DFT results

B2 C1 Er1 Rh2 (I4/mmm) by r2SCAN -> real part of the dielectric function at 633 nm 2.3, Im(ε) at 633 nm 18
At2 Na4 O1 (I4/mmm) by r2SCAN+rVV10 -> zz component of the O electric-field-gradient tensor in its principal axis system -0.53 ×10²¹ V/m², electric field gradient asymmetry η at the oxygen nucleus 0.00, modulus of the oxygen nuclear quadrupole coupling e²Qq/h 0.329 MHz, highest nuclear quadrupole resonance frequency of oxygen 0.099 MHz, zz component of the At electric-field-gradient tensor in its principal axis system 1.47 ×10²¹ V/m², electric field gradient asymmetry η at the astatine nucleus 0.00
Sc4RuGa3 (P4/mmm) by r2SCAN -> volume 18 Å³/atom
C1 Ge1 K1 O7 P1 (P21) by r2SCAN -> electron effective mass along b 0.55 m_e, electron effective mass at 12° from the c axis 0.92 m_e, electron effective mass m* along a direction tilted 12° from the reciprocal axis a* 1.0 m_e
BiTiRuO6 (P312) by r2SCAN -> zz component of the Bi electric-field-gradient tensor in its principal axis system -9.64 ×10²¹ V/m², electric field gradient asymmetry η at the bismuth nucleus 0.03, modulus of the bismuth nuclear quadrupole coupling e²Qq/h 98.4 MHz, highest nuclear quadrupole resonance frequency of bismuth 16.4 MHz, zz component of the Ti electric-field-gradient tensor in its principal axis system 1.00 ×10²¹ V/m², electric field gradient asymmetry η at the titanium nucleus 0.03
Ca1 O6 Y2 Zr1 (R3), V_Zr by r2SCAN with HSE06 band edges -> FWHM at room temperature of the luminescence from electron capture by a centre of charge -3 0.65 eV
CuGa2O4 (I41/amd) by r2SCAN+U -> modulus of rigidity 76 GPa, elastic modulus 201 GPa
Cr1 Cu2 S4 (P-42m), two-dimensional crystal, thickness of 3 layers by HSE06 -> calculated E_gap 1.2 eV
Ca3Al8 (Immm) by r2SCAN -> width of the hyperbolic region 0.04 eV, mean imaginary part of the interband dielectric function from 800 to 2500 nm 22
Ca1 Mn3 O12 Sr3 Ti1 (Pma2) by r2SCAN+U -> theoretical density 5.31 g/cm^3
In3 O6 Sn1 (R3) by r2SCAN -> volume 13 Å³/atom
ilmenite-type magnesium metagermanate, conduction electrons by HSE06 with spin–orbit coupling -> thermopower at room temperature for a doping level of 1e+18 cm⁻³ -358 μV/K, thermopower at room temperature for a doping level of 1e+19 cm⁻³ -173 μV/K, thermopower at room temperature for a doping level of 1e+20 cm⁻³ -50 μV/K
Mg1 O6 Rh1 Sr2 (I4/m) by r2SCAN -> average phonon wavenumber 322 cm⁻¹, Debye temperature from the first moment of the phonon density of states 617 K, widest phononic band gap 38 cm⁻¹, zero-point energy 59.8 meV/atom, specific heat cv at 298 K 0.499 kJ/(kg K)
Ba2 In4 Pd1 Pt1 (Amm2) by PBEsol with spin–orbit coupling -> Tc (μ* = 0.10) 0.00 K, Tc (μ* = 0.16) 0.00 K
Cd1 Pb3 S4 (Imm2), (100) facet, 8.1 Å thick film by r2SCAN+rVV10 -> surface formation energy 0.4 J/m²
In1 N7 P4 (Pmn21) by r2SCAN shifted to the HSE06 gap -> refractive index along the a axis at 589 nm 2.30, index of refraction along b at a wavelength of 589 nm 2.24, refractive index for 589 nm light polarised parallel to the c-axis 2.24
Al1 Au2 B1 S4 (I-4) by BSE on r2SCAN -> S K-edge linear dichroism 0.05 Mb, BSE core-exciton binding energy of the first S K-edge peak -0.9 eV
Pd1 Pt1 Se4 (P2/m) by r2SCAN+rVV10 -> elastic constant C44 53.8 GPa, elastic constant C55 24.6 GPa, elastic constant C66 28.6 GPa, elastic constant C15 -1.2 GPa, elastic constant C25 -18.0 GPa, elastic constant C35 18.6 GPa
Pd4 Zn3 Zr2 (C2/m) by r2SCAN -> spectral reflectance R(λ) at 450 nm 48 %, spectral reflectance R(λ) at 550 nm 51 %, spectral reflectance R(λ) at 633 nm 53 %, spectral reflectance R(λ) at 650 nm 54 %
L10 MnPd (P4/mmm), at T = 600 K by r2SCAN (remark: metallic, and in good metals electrons carry most of the heat; by PBEsol, their part is 61 W/(m K) at 300 K; the lattice part leaves out scattering by electrons, so may be too high) -> phonon thermal conductivity along the a axis 6.2 W m⁻¹ K⁻¹, lattice thermal conductivity along the b axis 6.2 W m⁻¹ K⁻¹, lattice thermal conductivity along the c axis 5.5 W m⁻¹ K⁻¹
YGa on a SiGe(110) substrate by r2SCAN with HSE06 band edges (remark: this method failed its lab check) -> Schottky barrier to the conduction band 0.65 eV, Schottky barrier to the valence band 0.38 eV
Cd7 Hg1 Se8 (P3m1) by PET-MAD-S 1.6 (machine-learned potential) -> lowest zone-center optical phonon frequency (negative if imaginary) 16.35 cm⁻¹, direction-averaged lattice contribution to the thermal conductivity at room temperature 2.204 W m⁻¹ K⁻¹, lattice thermal conductivity perpendicular to the c axis at room temperature 2.412 W m⁻¹ K⁻¹, lattice contribution to the c-axis thermal conductivity at room temperature 1.787 W m⁻¹ K⁻¹, average κL at room temperature (isotopically pure) 2.229 W m⁻¹ K⁻¹
calcium magnesium silicide (Pnma) by r2SCANh -> characteristic Debye temperature Θ 516 K
La1 O1 Se1 (Cmce) by r2SCAN -> static dielectric constant 17